Computed values

KLaSiS4 in P2_1 / r2SCAN+rVV10 / mean atoms-in-molecules (AIM) basin volume for K 21.5 Å³ / mean atoms-in-molecules (AIM) basin volume for La 20.9 Å³ / mean atoms-in-molecules (AIM) basin volume for Si 5.4 Å³ / mean atoms-in-molecules (AIM) basin volume for S 32.5 Å³
rock-salt EuS in Fm-3m / r2SCAN+rVV10 / mean atoms-in-molecules (AIM) basin volume for Eu 19.6 Å³ / mean atoms-in-molecules (AIM) basin volume for S 30.1 Å³
Ru2TaAl in P4/mmm / DFT (r2SCAN) / mean atoms-in-molecules (AIM) basin volume for Ru 20.0 Å³ / mean atoms-in-molecules (AIM) basin volume for Ta 12.5 Å³ / mean atoms-in-molecules (AIM) basin volume for Al 5.6 Å³
BaZnMnSe3 in Cmcm / r2SCAN+rVV10 / mean atoms-in-molecules (AIM) basin volume for Ba 26.6 Å³ / mean atoms-in-molecules (AIM) basin volume for Zn 13.0 Å³ / mean atoms-in-molecules (AIM) basin volume for Mn 12.9 Å³ / mean atoms-in-molecules (AIM) basin volume for Se 31.7 Å³
Ba2PbIrO6 in C2/m / DFT (r2SCAN) / mean atoms-in-molecules (AIM) basin volume for Ba 23.7 Å³ / mean atoms-in-molecules (AIM) basin volume for Pb 19.0 Å³ / mean atoms-in-molecules (AIM) basin volume for Ir 10.6 Å³ / mean atoms-in-molecules (AIM) basin volume for O 13.7 Å³
UOCl4 in I4/m / r2SCAN+rVV10 / mean atoms-in-molecules (AIM) basin volume for U 15.6 Å³ / mean atoms-in-molecules (AIM) basin volume for O 15.4 Å³ / mean atoms-in-molecules (AIM) basin volume for Cl 31.7 Å³
FrLuPo2 in R-3m / r2SCAN+rVV10 / mean atoms-in-molecules (AIM) basin volume for Fr 44.6 Å³ / mean atoms-in-molecules (AIM) basin volume for Lu 17.1 Å³ / mean atoms-in-molecules (AIM) basin volume for Po 51.0 Å³
Sr2YWO6 in P2_1/c / r2SCAN+U / mean atoms-in-molecules (AIM) basin volume for Sr 16.5 Å³ / mean atoms-in-molecules (AIM) basin volume for Y 12.0 Å³ / mean atoms-in-molecules (AIM) basin volume for W 9.6 Å³ / mean atoms-in-molecules (AIM) basin volume for O 14.2 Å³
Na2OsBr6 in P2_1/c / r2SCAN+rVV10 / mean atoms-in-molecules (AIM) basin volume for Na 9.9 Å³ / mean atoms-in-molecules (AIM) basin volume for Os 15.5 Å³ / mean atoms-in-molecules (AIM) basin volume for Br 34.2 Å³
KYMo2O8 in Pbcn / DFT (r2SCAN) / mean atoms-in-molecules (AIM) basin volume for K 20.6 Å³ / mean atoms-in-molecules (AIM) basin volume for Y 12.0 Å³ / mean atoms-in-molecules (AIM) basin volume for Mo 10.0 Å³ / mean atoms-in-molecules (AIM) basin volume for O 15.9 Å³
Y2CuS4 in P2_1/c / DFT (r2SCAN) / mean atoms-in-molecules (AIM) basin volume for Y 14.6 Å³ / mean atoms-in-molecules (AIM) basin volume for Cu 12.7 Å³ / mean atoms-in-molecules (AIM) basin volume for S 24.2 Å³
Co5Si in P4/mmm / DFT (r2SCAN) / mean atoms-in-molecules (AIM) basin volume for Co 11.0 Å³ / mean atoms-in-molecules (AIM) basin volume for Si 9.4 Å³